Computed values

tetragonal Hf3Mn2Pd (space group #123) | r2SCAN | states at Fermi level with spin-orbit coupling: 0.33 per eV per atom
hexagonal Mo4GaGeC2 (space group #187) | PBEsol | volume: 13.1 Å³/atom
orthorhombic GdScS3 (space group #62) | r2SCAN and PBEsol | strongest infrared line: 235 cm-1 | strongest infrared line's intensity: 745 km/mol | total infrared intensity: 3682 km/mol | highest polar longitudinal frequency: 377 cm-1
hexagonal Zr4PN2S (space group #187) | r2SCAN | reflectance (450 nm): 56 % | reflectance (550 nm): 52 % | reflectance (633 nm): 58 % | reflectance (650 nm): 59 %
trigonal Se (space group P3121), +3% uniaxial strain along [11-20] | rev-vdW-DF2 | lowest optical phonon at the zone centre (negative if imaginary): 119.5 cm⁻¹
tetragonal SrSbS2F (space group #129) | r2SCAN+rVV10 | electron mass (in the ab plane): 0.084 m_e | electron mass (along c): 5.1 m_e
CaY3Ag4 (space group P4/mmm) | r2SCAN | states at the Fermi level per eV per atom of its element (Ca 3d): 0.42 | states at the Fermi level per eV per atom of its element (Y 4d): 0.97 | states at the Fermi level per eV per atom of its element (Ag 4d): 0.058
triclinic C10H8Br2Cl2N2Pt (space group #2) | r2SCAN+D3(BJ) | longest distance from C to its first shell of neighbours: 1.386 Å
cubic Rb2NaCrBr6 (space group #225) | r2SCAN+U+rVV10 shifted to the HSE06 gap | refractive index at long wavelengths: 1.85 | electronic permittivity: 3.44 | refractive index at 589 nm: 1.93 | Abbe number: 14 | onset of direct absorption at 1 per μm: 3.25 eV | theoretical onset above band gap: 0.52 eV
monoclinic Ag3SbCl2F6 (space group #12) | r2SCAN shifted to the HSE06 gap | refractive index at 589 nm (at 34° from c): 1.68 | refractive index at 589 nm (along b): 1.74 | refractive index at 589 nm (at 38° from a): 1.77
Ba2GeO2S2 (space group P21/m) | r2SCAN | mean electron effective mass: 0.63 m_e
orthorhombic SrLaAgSe2S (space group #63), holes | HSE06 with spin–orbit coupling | highest power factor over relaxation time (300 K): 7.1 ×10¹⁰ W/(m K² s) | highest power factor over relaxation time (600 K): 21 ×10¹⁰ W/(m K² s) | highest power factor over relaxation time (900 K): 37 ×10¹⁰ W/(m K² s)
monoclinic BaAsSe2 (space group #5), electrons | HSE06 with spin–orbit coupling | Seebeck coefficient at 600 K (doping 1e+18 per cm³): -554 μV/K | Seebeck coefficient at 600 K (doping 1e+19 per cm³): -358 μV/K | Seebeck coefficient at 600 K (doping 1e+20 per cm³): -175 μV/K | Seebeck coefficient at 600 K (doping 1e+21 per cm³): -58 μV/K
CaHfS3 (space group Pnma), interstitial Hf, in the growth that favours it most | r2SCAN with HSE06 band edges (remark: further charges may be stable) | formation energy with Fermi level at valence band top (charge +4): -4.25 eV | formation energy with Fermi level at valence band top (charge +3): -2.67 eV | formation energy with Fermi level at valence band top (charge +2): -0.81 eV | formation energy with Fermi level at valence band top (charge +1): 1.32 eV | formation energy with Fermi level at valence band top (charge 0): 3.64 eV
rhombohedral Ba2LaSbO6 (space group #148), biaxially strained by -1% in the (0001) plane | HSE06@PBE | theoretical smallest direct gap: 6.035 eV
orthorhombic VCo2B4 (space group #71) | r2SCAN | elastic constant (C44): 218 GPa | elastic constant (C55): 231 GPa | elastic constant (C66): 208 GPa
V5O12 (space group C2), at 300 K | r2SCAN+U | median free path (heat carriers): 2.2 nm | median speed (heat carriers): 2.2 km/s | median lifetime (heat carriers): 1.2 ps
orthorhombic Ga5P3Se2S (space group #25) | r2SCAN | elastic constant (C44): 38.9 GPa | elastic constant (C55): 50.6 GPa | elastic constant (C66): 18.6 GPa
chromium(110) on sodium tantalate (010) | r2SCAN+rVV10 | spacing: 1.44 Å
tetragonal LiLa2CuO2S2 (space group #115) | PBEsol (remark: doubtful) | mean electron effective mass: 0.53 m_e
rhombohedral MgZn3C4N8 (space group #166) | r2SCAN | theoretical band gap: 2.46 eV
monoclinic PtAgO2 (space group #12) | r2SCAN+D3(BJ)-ATM | theoretical widest gap near the Fermi level: 0.283 eV | theoretical gap between filled and empty levels: 0.283 eV
film of cubic germanium telluride (100) on magnesium fluoride (100) | r2SCAN+rVV10 | work of separation: 0.23 J/m² | shortest distance across: 3.23 Å | interface dipole: -0.33 eV
DyCrO4 (space group I4122) | r2SCAN+U | bulk modulus: 143 GPa
film of tin(110) on LaOS(111) | r2SCAN+rVV10 (remark: this method failed a lab check: work of separation) | work of separation: 0.51 J/m²
RbNbCl6 (space group R-3m) | PET-OMAD-S (machine-learned potential) | volume: 28.8 Å³/atom
orthorhombic CuAuZn2 (space group #59) | r2SCAN | unscreened plasma energy of free electrons: 8.73 eV | least unscreened plasma energy over polarisations: 8.47 eV | lowest plasmon: 12.51 eV | plasmonic quality −ε1/ε2 at 633 nm: 2.0 | sunlight absorbed by an opaque piece: 19 % | daylight through a 10 nm film: 43 %
monoclinic In4Ga3AlP8 (space group #6), V_Ga^0 center (site 2 of 3), 32-atom supercell, referenced to the pure elements | PBEsol | formation energy: 4.02 eV
K2HBr (space group Pnma) | HSE06 | theoretical band gap: 4.69 eV
rhombohedral Na4Cr3USe8 (space group #166) | r2SCAN | nearest neighbours (Cr–Se): 2.61 Å | nearest neighbours (U–Se): 2.81 Å | nearest neighbours (Na–Se): 2.85 Å
rhombohedral MgAl2TiO6 (space group #146), F_O center, site 9b, x/a = 0.06, y/b = 0.7, z/c = 0.28 | r2SCAN with HSE06 band edges (remark: further charges may be stable) | zero phonon line (hole capture at charge 0): 3.84 eV | relaxation energy (hole capture at charge 0): 1.06 eV | mean phonon energy (hole capture at charge 0): 79 meV | lower bound on the Huang Rhys factor (hole capture at charge 0): 13.4 | classical barrier to nonradiative capture (hole capture at charge 0): 1.83 eV | emission peak if radiative (hole capture at charge 0): 2.78 eV
a-Si36.7B4.1O19N40.3 | r2SCAN+rVV10 (remark: a learned potential made the glass) | electronic dielectric constant: 3.49 | static dielectric constant: 7.09